{"compound": "AgIn2Sr", "space_group": "Cmcm", "method": "r²SCAN", "ρλ along the worst axis [×10⁻¹⁶ Ω m²]": 28.6}
{"compound": "Y2CoIr3", "space_group": "R-3m", "method": "r²SCAN", "ρλ along the worst axis [×10⁻¹⁶ Ω m²]": 24.5}
{"compound": "Se3Sn2TeY6", "space_group": "C2/m", "method": "r2SCAN+rVV10", "ρλ along the worst axis [×10⁻¹⁶ Ω m²]": 32.5}
{"compound": "CoGaMn2N", "space_group": "C2/m", "method": "r²SCAN", "ρλ along the worst axis [×10⁻¹⁶ Ω m²]": 37.9}
{"compound": "Ge4PtSr2Zn3", "space_group": "P-4m2", "method": "r²SCAN", "ρλ along the worst axis [×10⁻¹⁶ Ω m²]": 37.4}
{"compound": "Ir4Nb4Ru5", "space_group": "I4/m", "method": "r²SCAN", "ρλ along the worst axis [×10⁻¹⁶ Ω m²]": 22.1}
{"compound": "CoRuScTa", "space_group": "P4mm", "method": "r²SCAN", "ρλ along the worst axis [×10⁻¹⁶ Ω m²]": 16.3, "spin polarization P of the electric current [%]": 51}
{"compound": "PdSn8Y4", "space_group": "Pmm2", "method": "r²SCAN", "ρλ along the worst axis [×10⁻¹⁶ Ω m²]": 57.2}
{"compound": "AlAu3Y4", "space_group": "Pmm2", "method": "r²SCAN", "ρλ along the worst axis [×10⁻¹⁶ Ω m²]": 54.6}
{"compound": "CrSnSe4", "space_group": "C2/m", "method": "r2SCAN+rVV10", "ρλ along the worst axis [×10⁻¹⁶ Ω m²]": 82.9}
{"compound": "CuGa3Pd4Y2", "space_group": "P-4m2", "method": "r²SCAN", "ρλ along the worst axis [×10⁻¹⁶ Ω m²]": 23.5}
{"compound": "As4FeLa2Rh3", "space_group": "P-4m2", "method": "r²SCAN", "ρλ along the worst axis [×10⁻¹⁶ Ω m²]": 89.2}